Simulation summary

| formula | space group | method | remark | result |
|---|---|---|---|---|
| F₈K₂PaRb | I-4m2, no. 119 | r2SCAN | - | unit cell volume 431.0 Å³; number of formula units Z 2 |
| stishovite (silica) | - | LAK | - | volume of the conventional unit cell (Z = 2) 47.12 Å³ |
| molybdenum | - | r2SCAN | - | cell volume (2 atoms) 31.43 Å³ |
| CsHg$_{2}$I$_{5}$ | P321 | r2SCAN+rVV10 | - | cell volume 341.6 Å³; number of atoms in the cell 8 |
| Ba$_{2}$PtHgN | P4/mmm | HSE06 | - | unit-cell volume 133.0 Å³; number of formula units Z 1 |
| YRu$_{2}$GeSi | I4mm | r2SCAN | - | cell volume V 170.8 Å³; number of atoms in the cell 10 |
| SrMgCo$_{2}$Si$_{2}$ | P-3m1 | HSEsol | doubtful | unit cell volume 107.4 Å³; number of atoms in the cell 6 |
| TaTi$_{2}$Ru | P4/mmm | PET-OMat-S (machine-learned potential) | - | conventional cell volume 64.37 Å³; number of atoms in the cell 4 |
| Eu2Ni7In16 | Cmmm | PBE+U | - | unit cell volume (50 atoms) 1053 Å³ |
| niobium | - | GFN1-xTB (tight binding) | - | cell volume V (2 atoms) 38.16 Å³; volume per atom 19.08 Å³ |
| rock-salt germanium selenide | Fm-3m | revPBE | - | unit cell volume 184.7 Å³; number of atoms in the cell 8 |
| Ca$_{3}$Fe$_{2}$O$_{5}$Br$_{2}$ | I4/mmm | rev-vdW-DF2 | doubtful | volume of the conventional unit cell 363.4 Å³; number of atoms in the cell 24; volume per atom 15.14 Å³ |